| formula | space group | case | method | result | measured |
|---|---|---|---|---|---|
| Al3BN2P2 | P-4m2 | +2.4% (001) biaxial strain | PET-OMat-S+D3(BJ) (machine-learned potential) | lowest zone-center optical phonon frequency (negative if imaginary) 176.1 1/cm | - |
| ScAs3Se6 | R3m | - | DFT (LDA) | lowest zone-center optical phonon frequency (negative if imaginary) 23.89 1/cm | - |
| HfNbZn6 | P4/mmm | - | SevenNet-l3i5 (machine-learned potential) | lowest zone-center optical phonon frequency (negative if imaginary) 78.21 1/cm | - |
| Hf3TiCN3 | Pmmm | - | DFT-HSE06 | lowest zone-center optical phonon frequency (negative if imaginary) 114.8 1/cm | - |
| VS2 | R3m | -3.6% uniaxial strain along [1-100] | rVV10 | lowest zone-center optical phonon frequency (negative if imaginary) 197.3 1/cm | - |
| C | Fd-3m | +1.5% shear strain between [110] and [001] | DFT-r2SCAN | lowest zone-center optical phonon frequency (negative if imaginary) 1303 1/cm; directionally averaged lattice thermal conductivity κL at 300 K 2339 W/m·K; κl,avg (300 K, no isotope scattering) 3356 W/m·K | unstrained C (diamond, Fd-3m): thermal conductivity 2000 W/(m K) (293 K) |
| BeZnTe2 | Pmc21 | - | DFT-r2SCAN | lowest zone-center optical phonon frequency (negative if imaginary) 49.57 1/cm; directionally averaged lattice thermal conductivity κL at 300 K 16.36 W/m·K; κl,avg (300 K, no isotope scattering) 17.52 W/m·K | - |
| PbHgSSe | P3m1 | - | PET-OMAD-S (machine-learned potential) | lowest zone-center optical phonon frequency (negative if imaginary) 35.17 1/cm | - |